First-principles data

r2SCAN run on Pd₃RhTi₄ (P4/mmm) finished: average Ti Bader charge = 1.30 e, average Rh Bader charge = -1.45 e, average Pd Bader charge = -1.25 e
r2SCAN run on PdRu₂Y₃ (P4/mmm) finished: minimum Y–Ru interatomic distance = 2.91 Å, minimum Y–Pd interatomic distance = 3.02 Å
HSE06 + SOC run on Li2PO2N (Cmc21), electrons finished: (S²σ/τ)_max at T = 300 K = 4.5 ×10¹⁰ W/(m K² s), (S²σ/τ)_max at T = 600 K = 17 ×10¹⁰ W/(m K² s), (S²σ/τ)_max at T = 900 K = 35 ×10¹⁰ W/(m K² s)
r2SCAN+rVV10 run on Bi₃Se₂Te₂ (C2/m) finished: C11 = 52.0 GPa, C12 = 37.8 GPa, C13 = 23.4 GPa, C22 = 51.8 GPa, C23 = 24.9 GPa, C33 = 40.7 GPa
r2SCAN+rVV10 run on La₅PS₄ (I4/mmm) (remark: metallic, and in good metals electrons carry most of the heat) finished: ratio of bulk to shear moduli (K/G) = 1.89, speed of sound (longitudinal) = 5.15 km/s, transverse speed of sound = 2.87 km/s, Debye sound velocity vD = 3.19 km/s, Debye temperature = 322 K, κph,min = 0.70 W m-1 K-1
r2SCAN run on Cu₃Ni (P4/mmm) finished: N(EF) = 0.50 per eV per atom
LDA run on SrZrO3 (Pnma) finished: calculated VBM–CBM gap = 3.67 eV
r2SCAN run on Ge₆Ir₄Mg (I4̄2m) (remark: metallic, and in good metals electrons carry most of the heat) finished: ratio of bulk to shear moduli (K/G) = 2.14, speed of sound (longitudinal) = 5.02 km/s, transverse speed of sound = 2.69 km/s, Debye sound velocity vD = 3.01 km/s, Debye temperature = 346 K, κph,min = 0.86 W m-1 K-1